Task: estimate the r²SCAN+rVV10 result for InMo3Se3 [P63/m].
Answer: Vzz(In) 1.22 ×10²¹ V/m², (Vxx − Vyy)/Vzz at the In site 0.00, magnitude of the In quadrupole coupling constant 22.7 MHz, highest ν_NQR(In) 3.78 MHz, Vzz(Mo) -6.61 ×10²¹ V/m² and (Vxx − Vyy)/Vzz at the Mo site 0.73

Task: estimate the r²SCAN+rVV10 result for Li₂AgPaCl₈ [P1̄, #2].
Answer: Vzz(Pa) 10.2 ×10²¹ V/m² and (Vxx − Vyy)/Vzz at the Pa site 0.70

Task: estimate the r2SCAN meta-GGA result for Ti₅NiSn₂ [Pm, #6].
Answer: Vzz(Ni) -1.23 ×10²¹ V/m², (Vxx − Vyy)/Vzz at the Ni site 1, magnitude of the Ni quadrupole coupling constant 4.83 MHz and highest ν_NQR(Ni) 2.79 MHz

Task: estimate the r²SCAN+rVV10 result for CuTaTe₃ [Pnma, #62].
Answer: Vzz(Cu) 3.04 ×10²¹ V/m², (Vxx − Vyy)/Vzz at the Cu site 0.02, magnitude of the Cu quadrupole coupling constant 16.2 MHz, highest ν_NQR(Cu) 8.09 MHz, Vzz(Ta) -13.3 ×10²¹ V/m² and (Vxx − Vyy)/Vzz at the Ta site 0.58

Task: estimate the r²SCAN+rVV10 result for Nb₃SI₄Br₃ [P3m1, #156].
Answer: Vzz(Nb) -10.5 ×10²¹ V/m², (Vxx − Vyy)/Vzz at the Nb site 0.02, magnitude of the Nb quadrupole coupling constant 80.9 MHz, highest ν_NQR(Nb) 13.5 MHz, Vzz(S) -2.80 ×10²¹ V/m² and (Vxx − Vyy)/Vzz at the S site 0.00

Q: What does r2SCAN meta-GGA give for Li₆NI₂Br [I4/m, #87]?
A: The Vzz(N) is -0.35 ×10²¹ V/m², the (Vxx − Vyy)/Vzz at the N site is 0.00, the magnitude of the N quadrupole coupling constant is 0.172 MHz, the highest ν_NQR(N) is 0.129 MHz, the Vzz(I) is 4.45 ×10²¹ V/m² and the (Vxx − Vyy)/Vzz at the I site is 0.00.

Task: estimate the r²SCAN+rVV10 result for RbCuCrTe2S [P21/m].
Answer: Vzz(Rb) -4.16 ×10²¹ V/m², (Vxx − Vyy)/Vzz at the Rb site 0.88, magnitude of the Rb quadrupole coupling constant 13.4 MHz, highest ν_NQR(Rb) 7.54 MHz, Vzz(Cu) -3.74 ×10²¹ V/m² and (Vxx − Vyy)/Vzz at the Cu site 0.22

Task: estimate the r²SCAN+U+rVV10 result for KAgFe₂I₈ [P3̄, #147].
Answer: Vzz(Fe) 0.23 ×10²¹ V/m² and (Vxx − Vyy)/Vzz at the Fe site 0.60

Task: estimate the r2SCAN meta-GGA result for Cs₂KSnF₈ [P2/m, #10].
Answer: Vzz(Cs) -13.2 ×10²¹ V/m², (Vxx − Vyy)/Vzz at the Cs site 0.23, magnitude of the Cs quadrupole coupling constant 1.09 MHz, highest ν_NQR(Cs) 0.233 MHz, Vzz(K) 3.11 ×10²¹ V/m² and (Vxx − Vyy)/Vzz at the K site 0.86

Task: estimate the r2SCAN meta-GGA result for Y₁₂Pd₆Bi [Im3̄, #204].
Answer: Vzz(Bi) 0.00 ×10²¹ V/m²

Q: What does r2SCAN meta-GGA give for CaNi₂CuGa₄ [R3̄m, #166]?
A: The Vzz(Ca) is 0.38 ×10²¹ V/m², the (Vxx − Vyy)/Vzz at the Ca site is 0.00, the magnitude of the Ca quadrupole coupling constant is 0.376 MHz, the highest ν_NQR(Ca) is 0.081 MHz, the Vzz(Ni) is 0.89 ×10²¹ V/m² and the (Vxx − Vyy)/Vzz at the Ni site is 0.00.

Q: What does r2SCAN meta-GGA give for La₃Zn [P4/mmm, #123]?
A: The Vzz(Zn) is -1.33 ×10²¹ V/m², the (Vxx − Vyy)/Vzz at the Zn site is 0.00, the magnitude of the Zn quadrupole coupling constant is 3.93 MHz and the highest ν_NQR(Zn) is 1.18 MHz.

Q: What does r²SCAN+U give for NiMn₂(PO₄)₃ [C2, #5]?
A: The Vzz(Ni) is 3.12 ×10²¹ V/m², the (Vxx − Vyy)/Vzz at the Ni site is 0.86, the magnitude of the Ni quadrupole coupling constant is 12.2 MHz and the highest ν_NQR(Ni) is 6.83 MHz.

Task: estimate the r2SCAN meta-GGA result for TaAl₁₀ [Fd3̄m, #227].
Answer: Vzz(Ta) -15.1 ×10²¹ V/m², (Vxx − Vyy)/Vzz at the Ta site 0.00, magnitude of the Ta quadrupole coupling constant 1155 MHz and highest ν_NQR(Ta) 247 MHz

Q: What does r²SCAN+rVV10 give for CsNpTeSe [R3m, #160]?
A: The Vzz(Se) is 0.42 ×10²¹ V/m² and the (Vxx − Vyy)/Vzz at the Se site is 0.39.

Q: What does r2SCAN meta-GGA give for LuAuSi [P-6m2]?
A: The Vzz(Si) is 3.52 ×10²¹ V/m² and the (Vxx − Vyy)/Vzz at the Si site is 0.00.

Task: estimate the r²SCAN+U+rVV10 result for Cs₂FeCl₅ [P2₁/c, #14].
Answer: Vzz(Fe) -1.02 ×10²¹ V/m² and (Vxx − Vyy)/Vzz at the Fe site 0.51

Q: What does r²SCAN+rVV10 give for Te₂Se [P3̄m1, #164]?
A: The Vzz(Te) is 7.94 ×10²¹ V/m², the (Vxx − Vyy)/Vzz at the Te site is 0.00, the Vzz(Se) is 6.39 ×10²¹ V/m² and the (Vxx − Vyy)/Vzz at the Se site is 0.00.

Task: estimate the r2SCAN meta-GGA result for AuZn₆Ga₂ [Immm, #71].
Answer: Vzz(Ga) 0.26 ×10²¹ V/m², (Vxx − Vyy)/Vzz at the Ga site 0.95, magnitude of the Ga quadrupole coupling constant 1.09 MHz and highest ν_NQR(Ga) 0.621 MHz

Task: estimate the r²SCAN+rVV10 result for C₃H₇CdNO₆ [Pna2₁, #33].
Answer: Vzz(N) -0.82 ×10²¹ V/m², (Vxx − Vyy)/Vzz at the N site 0.81, magnitude of the N quadrupole coupling constant 0.404 MHz, highest ν_NQR(N) 0.385 MHz, Vzz(Cd) -3.22 ×10²¹ V/m² and (Vxx − Vyy)/Vzz at the Cd site 0.64

Task: estimate the r2SCAN meta-GGA result for WMoNiRu [Pmmm].
Answer: Vzz(Ni) -1.45 ×10²¹ V/m², (Vxx − Vyy)/Vzz at the Ni site 0.43, magnitude of the Ni quadrupole coupling constant 5.68 MHz, highest ν_NQR(Ni) 2.92 MHz, Vzz(Ru) -2.84 ×10²¹ V/m² and (Vxx − Vyy)/Vzz at the Ru site 0.01

Task: estimate the r²SCAN+rVV10 result for NpS₂I₂ [C2/m, #12].
Answer: Vzz(I) -15.1 ×10²¹ V/m², (Vxx − Vyy)/Vzz at the I site 0.61, magnitude of the I quadrupole coupling constant 250 MHz and highest ν_NQR(I) 70.7 MHz

Task: estimate the r²SCAN+rVV10 result for La₄AlTe₃ [P2/c, #13].
Answer: Vzz(Al) 0.38 ×10²¹ V/m², (Vxx − Vyy)/Vzz at the Al site 0.83, magnitude of the Al quadrupole coupling constant 1.34 MHz and highest ν_NQR(Al) 0.365 MHz

Q: What does r2SCAN meta-GGA give for Zn₃Ga [P2₁/m, #11]?
A: The Vzz(Ga) is -9.38 ×10²¹ V/m², the (Vxx − Vyy)/Vzz at the Ga site is 0.35, the magnitude of the Ga quadrupole coupling constant is 38.8 MHz and the highest ν_NQR(Ga) is 19.8 MHz.